| formula | symmetry | system | functional | remark | result |
|---|---|---|---|---|---|
| AuCaBr<sub>4</sub> | #14 | - | r2SCAN+rVV10 | - | net magnetization 0.00 μB per atom |
| GeHfO<sub>3</sub> | #160 | - | GGA-PBEsol | - | heat of formation -2.59 eV per atom |
| C6H10Cl2N4 | P21/c | - | r2SCAN+rVV10 | - | main component V<sub>zz</sub> of the EFG tensor at Cl -3.19 ×10²¹ V/m²; asymmetry parameter η of the Cl EFG tensor 0.32; Cl NQCC (absolute value) 6.31 MHz; highest NQR transition frequency for Cl 3.21 MHz |
| Ta<sub>2</sub>Ti<sub>4</sub>Ge<sub>5</sub> | #72 | - | r²SCAN | - | electronic density of states N(E<sub>F</sub>) with SO coupling 0.53 per eV per atom |
| NpPb<sub>2</sub>K<sub>3</sub>Te<sub>6</sub> | #12 | - | r2SCAN+rVV10 | - | abs(m<sub>spin</sub>) on Np (SOC) 3.05 μ_B |
| TlSrO<sub>6</sub>Cl | #149 | - | DD-r2SCANH | - | calculated band gap 3.58 eV |
| NdPr<sub>2</sub>Cs<sub>3</sub>Se<sub>6</sub> | #12 | - | r2SCAN+rVV10 | - | minimum Nd–Se interatomic distance 2.98 Å; minimum Pr–Se interatomic distance 3.00 Å; minimum Cs–Se interatomic distance 3.59 Å |
| BeTe(110) (F-43m) deposited on AgInS<sub>2</sub>(110) (I-42d), fit 2 | - | - | r2SCAN+rVV10 | - | ideal work of separation 0.41 J m-2; minimum distance across the interface 2.04 Å; interfacial dipole -0.55 eV |
| Ca<sub>5</sub>SrO<sub>6</sub> | #12 | conduction-band electrons | r2SCAN+SOC | - | thermopower S with 1e+18 carriers/cm³ at 900 K -672 uV/K; thermopower S with 1e+19 carriers/cm³ at 900 K -474 uV/K; thermopower S with 1e+20 carriers/cm³ at 900 K -278 uV/K; thermopower S with 1e+21 carriers/cm³ at 900 K -106 uV/K |
| Ca<sub>2</sub>Ge<sub>7</sub>O<sub>16</sub> | #117 | point defect Al<sub>Ge</sub>, site 4g at 0.37 0.87 0 | r2SCAN with HSE06 band edges | - | number of unpaired spins in charge state +1 2; number of unpaired spins in charge state 0 1; number of unpaired spins in charge state -1 0.00 |
| InB<sub>3</sub>SbAs<sub>3</sub> | #1 | - | GGA-PBEsol | - | Hill shear modulus 59.15 GPa; VRH Young's modulus 146.7 GPa; Poisson's ratio from the Hill-averaged bulk and shear moduli 0.240; empirical-model Hv 8.932 GPa; v<sub>L</sub> (polycrystal) 5.479 km s⁻¹; isotropic aggregate V<sub>S</sub> 3.205 km s⁻¹ |
| LiCeC<sub>2</sub>N<sub>4</sub> | #11 | - | r²SCAN | - | heat of formation -0.85 eV per atom |
| Ti3Ag | Pm-3n | -2% biaxial strain in the (001) plane | r²SCAN | - | wavenumber of the lowest-lying optical phonon at the Brillouin zone centre (negative if imaginary) 121.7 1/cm |
| Nb12PtSn3 | Pmmm | - | r²SCAN | - | C11 305 GPa; C12 122 GPa; C13 111 GPa; C22 307 GPa; C23 116 GPa; C33 312 GPa |
| Hg2PbBi5 | Cm | +2.4% biaxial strain in the (010) plane | GGA-PBEsol | - | maximum distance from Hg to its first-shell neighbors 4.022 Å; lattice strain perpendicular to the (010) planes -3.183 % |
| PtPdSi | #189 | - | r²SCAN | metallic, and in good metals electrons carry most of the heat | κ<sub>e</sub> at 300 K (Wiedemann–Franz, PBEsol) 35 W m-1 K-1; B/G ratio 3.83; speed of longitudinal sound waves 4.75 km s⁻¹; transverse elastic wave velocity v<sub>t</sub> 2.09 km s⁻¹; v<sub>m</sub> 2.36 km s⁻¹; θ<sub>D</sub> 288 K; minimum lattice thermal conductivity 0.84 W m-1 K-1 |
| CrNi | #51 | - | GGA-PBEsol | - | ρ 8.628 g/cc; ⟨d<sub>NN</sub>⟩ 2.417 Å; unit-cell parameter a 3.990 Å; unit-cell parameter b 2.417 Å; lattice parameter c 4.417 Å; average distance from the Cr site to its 7 nearest neighbors 2.448 Å |
| YI<sub>3</sub> | #148 | - | r2SCAN+rVV10 | - | specific heat c<sub>v</sub> at 298 K 0.208 J/(g K) |
| Ga<sub>2</sub>BaH<sub>2</sub> | #164 | - | r²SCAN | may be too low, without LO-TO splitting | ω<sub>max</sub> 1516 1/cm |
| In<sub>4</sub>CdAs<sub>4</sub>S | #160 | point defect Cd<sub>In</sub>, site 3a at 0 0 0.4 | HSE | - | acceptor level (−/0) above E<sub>v</sub> 0.04 eV; acceptor level (−/0) below E<sub>c</sub> 0.44 eV |
| CsAg2RhF6 | R-3 | +0.8% uniaxial strain along [11-20] | rev-vdW-DF2 | - | strain energy per atom 0.160 meV per atom; longitudinal stress in uniaxial tension (+) or compression (−) 0.320 GPa |
| Al<sub>3</sub>Rh<sub>2</sub>V | #123 | - | r²SCAN | - | DOS(E<sub>F</sub>) 0.50 per eV per atom |
| GeRuS | #31 | conduction-band electrons | HSE06+SOC | - | highest power factor normalised by the relaxation time at 300 K 7.7 ×10¹⁰ W/(m K² s); highest power factor normalised by the relaxation time at 600 K 27 ×10¹⁰ W/(m K² s); highest power factor normalised by the relaxation time at 900 K 51 ×10¹⁰ W/(m K² s) |
| ordered Sr<sub>0.5</sub>Ca<sub>0.5</sub>GaSi | #194 | - | r²SCAN | - | bulk modulus K 57 GPa |